First-principles data

Crystal & Space group & Theory & Remark & Result \\
\hline
Sc₂MgO₄ & Fd3̄m, cubic & r2SCAN & with most of the surface rearranged & mean surface energy of the equilibrium shape 1.41 J/m²; flatness of the equilibrium shape 1; elongation of the equilibrium shape 1; sphericity of the equilibrium shape 0.89; formation energy of a 5 nm particle -3.419 eV per atom \\
Sn₄InPt₄Cs & P6̄m2, hexagonal & r2SCAN+rVV10 & - & mean surface energy of the equilibrium shape 0.68 J/m²; share of the equilibrium shape on its main form of face 44 %; flatness of the equilibrium shape 1.74; elongation of the equilibrium shape 1; sphericity of the equilibrium shape 0.87; formation energy of a 5 nm particle -0.336 eV per atom \\
W₅TiNaSi₁₂N₂₄ & Pmm2, orthorhombic & r2SCAN+rVV10 & - & mean surface energy of the equilibrium shape 0.67 J/m²; share of the equilibrium shape on its main form of face 84 %; flatness of the equilibrium shape 10.45; elongation of the equilibrium shape 1.03; sphericity of the equilibrium shape 0.43 \\
Hf₅Te₄ & I4/m, tetragonal & r2SCAN & - & mean surface energy of the equilibrium shape 0.67 J/m²; share of the equilibrium shape on its main form of face 70 %; flatness of the equilibrium shape 1; elongation of the equilibrium shape 1.88; sphericity of the equilibrium shape 0.84; formation energy of a 5 nm particle -0.575 eV per atom \\
Al₁₀Co₈Li₅Na & P4mm, tetragonal & r2SCAN & - & mean surface energy of the equilibrium shape 0.54 J/m²; share of the equilibrium shape on its main form of face 76 %; flatness of the equilibrium shape 5.96; elongation of the equilibrium shape 1; sphericity of the equilibrium shape 0.57; formation energy of a 5 nm particle -0.255 eV per atom \\
Ga₃In₁₃Sb₂₂ & P3m1, trigonal & r2SCAN+rVV10 & - & mean surface energy of the equilibrium shape 0.48 J/m²; share of the equilibrium shape on its main form of face 35 %; flatness of the equilibrium shape 1; elongation of the equilibrium shape 1.13; sphericity of the equilibrium shape 0.87; formation energy of a 5 nm particle 0.005 eV per atom \\
Bi₃Ti₇Cs & P3̄m1, trigonal & r2SCAN+rVV10 & - & mean surface energy of the equilibrium shape 0.39 J/m²; share of the equilibrium shape on its main form of face 76 %; flatness of the equilibrium shape 6.25; elongation of the equilibrium shape 1; sphericity of the equilibrium shape 0.56; formation energy of a 5 nm particle -0.116 eV per atom \\
Pt₈Co & Immm, orthorhombic & r2SCAN & - & mean surface energy of the equilibrium shape 1.69 J/m²; share of the equilibrium shape on its main form of face 42 %; flatness of the equilibrium shape 1.04; elongation of the equilibrium shape 1.16; sphericity of the equilibrium shape 0.91; formation energy of a 5 nm particle 0.139 eV per atom \\